r2SCAN run on Y5ScNi2Zn4 (space group C2/m), +1% biaxial strain in the (001) plane finished: cell parameter a = 10.02 Å, b = 7.001 Å, cell parameter along the c axis = 7.601 Å, volumetric mass density = 5.728 g/cm^3, mean nearest-neighbor separation = 2.907 Å, minimum first-shell distance around Sc = 2.964 Å